Computed values

compound; space group; functional; cell volume V (hexagonal axes, Z = 3) [Å³]; volume per atom [Å³]
FePd; R-3m; MACE-MPA-0 (machine-learned potential); 84.51; 14.09